DFT results

Within HSE06 hybrid DFT, La2AgZn3 in Cm is found to have a unit cell volume of 281.0 Å³, a number of formula units Z of 2 and a volume per atom of 23.42 Å³.
Within r2SCAN meta-GGA, TlSe-type thallium indium selenide is found to have a unit cell volume of 461.6 Å³ and a number of formula units Z of 4.
anatase (titania) was studied in GFN1-xTB (tight binding), where its unit cell volume (Z = 4) equals 122.1 Å³.
Within MACE-MPA-0+D3(BJ) (machine-learned potential), InSe in Pnnm is found to have a unit cell volume of 207.4 Å³ and a number of atoms in the cell of 8.